First-principles data

revPBE run on trigonal NiCuSn2 (No. 164) finished: cell volume (Z = 1) = 75.59 Å³